Simulation summary

Tl2NiMn2O6 (R-3) was studied in r2SCAN+U+rVV10, where its formation energy relative to the convex hull equals 8 meV/atom, its volumetric mass density equals 6.96 g/cm^3 and its ΔEf with SOC equals -1.433 eV per atom.